Calculated properties

Within DFT (r2SCAN), La2Zn4GaGe3 (P-4m2) is found to have an EFG Vzz (La) of 4.18 ×10²¹ V/m², a (Vxx − Vyy)/Vzz at the La site of 0.55, a magnitude of the La quadrupole coupling constant of 20.8 MHz, a highest zero-field quadrupole resonance frequency of the La nuclei of 4.32 MHz, an EFG Vzz (Ga) of -9.43 ×10²¹ V/m² and a (Vxx − Vyy)/Vzz at the Ga site of 0.00.